Q: What does DFT (r2SCAN) give for PdAu2Ga4 [C2/m]?
A: The average Bader charge of Pd is -0.59 e, the average Bader charge of Au is -0.75 e and the average Bader charge of Ga is 0.52 e.

Q: What does r²SCAN + spin-orbit coupling give for p-type transport in hexagonal O9Si3SnSr [P-6c2]?
A: The 300 K Seebeck coefficient when doped to 1e+18 carriers per cubic centimeter is 709 μV/K, the 300 K Seebeck coefficient when doped to 1e+19 carriers per cubic centimeter is 510 μV/K, the 300 K Seebeck coefficient when doped to 1e+20 carriers per cubic centimeter is 312 μV/K and the 300 K Seebeck coefficient when doped to 1e+21 carriers per cubic centimeter is 118 μV/K.

Task: estimate the DFT (r2SCAN) result for an orthorhombic CuLa5O7S5Ti2(001) slab [Pnma] (S-terminated, with half a plane of La, LaS and O beneath).
Answer: surface relaxation Δz of the outer S atoms (relative to the slab center, outward positive) -0.20 Å

Task: estimate the HSE06 + spin-orbit coupling result for holes in SbO(PO4) [C2/c].
Answer: maximum PF/τ at room temperature 13 ×10¹⁰ W/(m K² s), maximum PF/τ at 600 K 20 ×10¹⁰ W/(m K² s) and maximum PF/τ at 900 K 22 ×10¹⁰ W/(m K² s)

Q: What does DFT (r2SCAN) give for Sc3ZrSi8 [Pmm2]?
A: The elastic shear modulus is 81 GPa and the E is 192 GPa.

Task: estimate the r²SCAN with HSE06 band edges result for the Ge_i defect in tetragonal GeHf3O8 [I-42m] (remark: further charges may be stable).
Answer: full width at half maximum of the emission band at room temperature for hole capture at charge -2 0.59 eV

Task: estimate the DFT (r2SCAN) result for tetragonal AlPd6Se2 [I4mm].
Answer: bulk elastic modulus 119 GPa

Q: What does rVV10 give for Ge2STe3 [Cm] (+1.6% biaxial strain in the (001) plane) (remark: doubtful: it relaxed to a cell whose proportions differ from the given one's by over 8%)?
A: The min. optical phonon freq. at Γ (imag. as negative) is 44.84 cm^-1.

Q: What does DFT (r2SCAN) give for orthorhombic GePd2Pr [Pnma]?
A: The Pr 5d electron count per atom (filled states) is 2.1, the praseodymium 5d band centre (filled states only, Fermi level at zero) is -2.75 eV, the Pd 4d electron count per atom (filled states) is 9.3, the palladium 4d band centre (filled states only, Fermi level at zero) is -3.41 eV, the Ge 4s electron count per atom (filled states) is 1.4 and the germanium 4s band centre (filled states only, Fermi level at zero) is -9.24 eV.

Q: What does PET-OMat-S (machine-learned potential) give for the Au_Ag defect in tetragonal AgTi3 [P4/nmm] (sublattice concentration 1/8)?
A: The substitution energy E_sub is -0.61 eV.

Q: What does rVV10 give for a two-dimensional crystal of monoclinic S9SeSn4Ti [Cm] (2 ML)?
A: The surface electron affinity (EA) is 6.01 eV.

Q: What does DFT (r2SCAN) give for CaCu5-type Ni5Yb?
A: The lightness in the CIE L*a*b* color space is 82, the color coordinate a* is 2, the CIELAB b* (+ yellow, − blue) is 2 and the chroma (C*_ab) is 3.

Q: What does DFT (r2SCAN) give for monoclinic Li2S4Tl2U [C2/m]?
A: The unsigned on-site spin magnetic moment (U, w/ SOC) is 1.74 Bohr magnetons and the total m_s (with SOC) is 1.86 μB per formula unit.

Q: What does r²SCAN+rVV10 give for rhombohedral AgBiSn2 [R-3m]?
A: The intensity reflection coefficient at 450 nm is 78 %, the intensity reflection coefficient at 550 nm is 85 %, the intensity reflection coefficient at 633 nm is 86 % and the intensity reflection coefficient at 650 nm is 86 %.

Q: What does DFT (r2SCAN) give for cubic O8SnSr6 [Fm-3m]?
A: The V_zz at the Sr nucleus is 8.59 ×10²¹ V/m², the asymmetry parameter η of the Sr EFG tensor is 0.69, the Sr quadrupolar coupling constant C_Q (absolute value) is 63.4 MHz, the highest Sr NQR frequency is 10.1 MHz and the V_zz at the Sn nucleus is 0.00 ×10²¹ V/m².

Task: estimate the DFT (r2SCAN) result for trigonal Ga6NZr10 [P-31m] (remark: metallic, and in good metals electrons carry most of the heat).
Answer: electronic heat conductivity λ_e at room temperature by the Wiedemann–Franz–Lorenz law 4.2 W/m·K, bulk/shear modulus ratio 1.99, P-wave velocity V_P 5.41 km/s, v_t 2.97 km/s, average speed of sound 3.31 km/s, θ_Debye 369 K and minimum lattice thermal conductivity κ_min 0.89 W/m·K

Q: What does DFT-PBEsol give for tetragonal BaS4Sr3 [P4/mmm]?
A: The E_form is -2.17 eV atom⁻¹.

Q: What does r²SCAN+rVV10 with HSE06 band edges give for CdCN2(01-12) (R-3m) grown on BiOCl(001) (P4/nmm)?
A: The ΔE_v (CdCN2 relative to BiOCl) is 3.12 eV.

Q: What does DFT (LDA) give for tetragonal Al7Ni2Ru5 [P4/mmm]?
A: The electronic DOS in a window of about ±0.4 eV centered on the Fermi energy is 0.572 states/eV per atom.

Task: estimate the r²SCAN+U result for triclinic O7Si2V2 [P-1].
Answer: antiferromagnetic ordering temperature 21 K, molecular-field ordering temperature 52 K, Weiss temperature θ_W 13 K, spin-wave bandwidth 22 meV, max. magnon speed 3.4 km/s and magnon velocity (minimum) 0.67 km/s

Q: What does r²SCAN+rVV10 give for a-Ge0.22Sb0.13Se0.21S0.44 (remark: a learned potential made the glass; its conductivities tend to be high)?
A: The k_min(300 K) in the Cahill-Pohl model is 0.30 W/m·K, the high-temperature minimum thermal conductivity (Cahill model) is 0.30 W/m·K, the compressional wave velocity is 2.46 km/s and the shear wave velocity is 1.37 km/s.

Task: estimate the r²SCAN with HSE06 band edges result for Eu on Sr's site in BaSrMgSi2O7 [P21].
Answer: zero-phonon line for hole capture in charge state 0 3.16 eV, relaxation energy for hole capture in charge state 0 0.95 eV, mean phonon energy ħω for hole capture at q = 0 56 meV, lower limit of the Huang-Rhys parameter for hole capture at q = 0 17.0, classical hole capture barrier (q = 0) 1.29 eV and E_em (radiative h⁺ capture, initial charge 0) 2.21 eV

Q: What does r²SCAN+rVV10 give for rhombohedral Pm3Rb3S8Zr [R-3m]?
A: The effective hole mass parallel to the ab plane is 0.64 m₀ and the m*_h,∥c is 9.2 m₀.

Task: estimate the r²SCAN+U result for monoclinic Br4Cs2F2U [C2/m].
Answer: spin splitting between the valence band edges 1.08 eV and opposite-spin CBM relative to the overall CBM 0.64 eV

Q: What does r²SCAN+U shifted to the HSE06 gap give for rhombohedral BaF6Mo [R-3]?
A: The theoretical optical absorption onset relative to E_g is 3.17 eV, the direct absorption edge (α = 10 μm⁻¹) is 5.74 eV, the direct-transition absorption coefficient α(589 nm) is 0.00 per μm and the η_max of an ideal 0.5 μm thick solar cell (direct transitions only) is 1.3 %.

Q: What does hybrid DFT (HSE06) give for orthorhombic As2CsPRb [Fmmm]?
A: The theoretical electronic band gap is 1.05 eV.

Q: What does hybrid DFT (HSE06) give for monoclinic Li3PuS6Sc2 [C2/m]?
A: The theoretical electronic band gap is 2.20 eV.

Q: What does r²SCAN+rVV10 give for GeI2O6F2 [P21]?
A: The E_form is -1.07 eV atom⁻¹.

Q: What does DFT (r2SCAN) give for a-Ti0.75La0.25O1.875 (remark: a learned potential made the glass)?
A: The static dielectric constant is 26.618.

Q: What does DFT (r2SCAN) give for monoclinic NdS2 [P2_1/c]?
A: The elastic shear modulus is 43.2 GPa, the E is 110 GPa, the transverse contraction ratio is 0.27, the mass density is 5.20 g cm⁻³, the bulk modulus (K) is 79.5 GPa and the universal anisotropic index is 0.21.
Experimentally, NdS2 (phase not stated) has a density of 5.32 g/cm³ (pycnometry).

Task: estimate the r²SCAN + spin-orbit coupling result for orthorhombic CsHg2Se4Tl [I222].
Answer: electronic band gap at the r2SCAN+SOC level 1.46 eV

Task: estimate the DFT (r2SCAN) result for tetragonal F10IrRb4 [I4/m].
Answer: plasma energy ħω_p 0.55 eV, Fermi velocity v_F (rms) 0.55 ×10⁵ m/s, figure of merit ρ_0λ 132 ×10⁻¹⁶ Ω m², min. plasma freq. 0.16 eV, maximum plasma frequency 0.92 eV and product of bulk resistivity and mean free path (ρ_0λ) along the optimal axis 55.5 ×10⁻¹⁶ Ω m²